crystal; space group; measured; method; result
cubic SrZrO3; Pm-3m; density = 5.48 g/cm³ (cubic, theoretical density); r2SCAN meta-GGA; "energy above the ground-state hull 51 meV atom⁻¹; cohesive energy E_c 6.74 eV atom⁻¹; crystallographic density D_x 5.28 g cm⁻³"
triclinic C18H13F3INO2; P-1; -; r²SCAN+rVV10; "energy above the ground-state hull 296 meV atom⁻¹; cohesive energy E_c 5.08 eV atom⁻¹; crystallographic density D_x 1.94 g cm⁻³; E_form (SOC) -0.249 eV atom⁻¹"
triclinic Y3AgO6 (yttrium silver oxide); P-1; -; r2SCAN meta-GGA; "energy above the ground-state hull 0.0 meV atom⁻¹; cohesive energy E_c 6.18 eV atom⁻¹; crystallographic density D_x 5.79 g cm⁻³"
monoclinic LiSr3BiO6 (lithium strontium bismuth oxide); C2/c; -; r2SCAN meta-GGA; "energy above the ground-state hull 0.0 meV atom⁻¹; cohesive energy E_c 4.74 eV atom⁻¹; crystallographic density D_x 5.84 g cm⁻³; E_form (SOC) -2.312 eV atom⁻¹"
triclinic C10H7O5W; P-1; -; r²SCAN+rVV10; "energy above the ground-state hull 356 meV atom⁻¹; cohesive energy E_c 5.42 eV atom⁻¹; crystallographic density D_x 2.74 g cm⁻³; E_form (SOC) -0.368 eV atom⁻¹"
InWO4Cl; C2/m; -; r2SCAN meta-GGA; "energy above the ground-state hull 13 meV atom⁻¹; cohesive energy E_c 5.31 eV atom⁻¹; crystallographic density D_x 4.89 g cm⁻³; E_form (SOC) -2.012 eV atom⁻¹"
C30H8F10N4; P-1; -; r²SCAN+rVV10; "energy above the ground-state hull 362 meV atom⁻¹; cohesive energy E_c 5.61 eV atom⁻¹; crystallographic density D_x 1.92 g cm⁻³"
cubic Cs2GeVF6; Fm-3m; -; r²SCAN+U; "energy above the ground-state hull 190 meV atom⁻¹; crystallographic density D_x 4.94 g cm⁻³"